First-principles data

- Hf4CoNi3Ge4 [I-42m, #121], -1% (001) biaxial strain: GAM density of states within about 0.4 eV of the Fermi energy 0.615 states/eV per atom
- Y4ScRu5 [P4/mmm, #123]: DFT-r2SCAN compression modulus 123 GPa
- Ag2ZnSnS4 [I-4], N on S's site: DFT-HSE06 charge-state transition level (0/-1) referenced to the VBM 0.56 eV, charge-state transition level (0/-1) under the CBM 1.07 eV
- FrBiCdCl6 [P312, #149]: DFT-HSE06 calculated minimum direct energy gap 5.08 eV, calculated SOC-corrected band gap 3.87 eV, calculated direct band gap with SOC 3.91 eV
- Pd5Te [Cmmm, #65]: DFT-r2SCAN interband contribution to ε2 at 0.5 eV 100, interband contribution to ε2 at 0.75 eV 67, interband contribution to ε2 at 1 eV 50, interband contribution to ε2 at 1.25 eV 35, interband contribution to ε2 at 1.5 eV 30, interband contribution to ε2 at 2 eV 22
- BaSrSmSbO6 [F-43m], (111) surface: DFT-r2SCAN (remark: perhaps lowered by a distortion) surface energy per unit area 1.49 J/m2
- CaCu2Zn9 [I41/amd, #141], (312) slab: DFT-r2SCAN surface energy per unit area 1.26 J/m2
- In3Ga2Bi4 [C2/m]: r2SCAN+rVV10 L* (CIELAB colour) 89, colour parameter a* 0.00, b* value 0.00, CIELAB chroma C* 0.00
- Sc2C [P-3m1]: DFT-r2SCAN high-frequency edge of the phonon DOS 586 cm^-1, phonon band centre 300 cm^-1, Debye temperature from the mean phonon frequency 576 K, largest gap in the vibrational density of states (VDOS) 62 cm^-1, zero-point energy (ZPE) 55.9 meV atom⁻¹, heat capacity per unit mass at constant volume and 298 K 0.607 J/(g K)
- CsRb2TeF [P4/mmm, #123]: DFT-PBEsol enthalpy of formation -1.69 eV atom⁻¹
- aluminium nitride [P42/mnm, #136], europium replacing aluminum (EuAl), optimal growth conditions for forming the defect: r2SCAN with HSE06 band edges formation energy in the +1 charge state with the Fermi level at the valence band maximum 1.72 eV, formation energy in the 0 charge state with the Fermi level at the valence band maximum 2.49 eV, formation energy in the -1 charge state with the Fermi level at the valence band maximum 6.00 eV, formation energy in the -2 charge state with the Fermi level at the valence band maximum 12.06 eV
- Ga2GeSe [I-42d, #122], boron replacing germanium (BGe): DFT-HSE06 charge-state transition level (0/-1) referenced to the VBM 0.03 eV, charge-state transition level (0/-1) under the CBM 1.17 eV
- B11 TiAu [P4/nmm, #129], +1.6% axial strain in the [001] direction: rMS-RPBEl density of states within about 0.2 eV of the Fermi energy 0.514 states/eV per atom, mean carrier speed at the Fermi energy 4.373 10⁵ m/s, energy relative to the unstrained structure 1.348 meV atom⁻¹, longitudinal stress in uniaxial tension (+) or compression (−) 1.757 GPa
- ScAsO3 [R3m]: DFT-r2SCAN shear modulus of elasticity 32.6 GPa, elastic modulus (E) 87.6 GPa, Poisson's ratio ν 0.34, density 3.84 g/cm^3, bulk modulus of elasticity 84.4 GPa, A^U 0.79
- defect chalcopyrite zinc selenogallate [I-4, #82]: rev-vdW-DF2 calculated minimum direct energy gap 1.31 eV; vs experiment: band gap 2.2 eV (defect chalcopyrite, 298 K, approximate)
- La3AlVSe7 [P63, #173]: r2SCAN+rVV10 E_hull 0.0 meV atom⁻¹, atomisation energy per atom 5.27 eV atom⁻¹, density 5.69 g/cm^3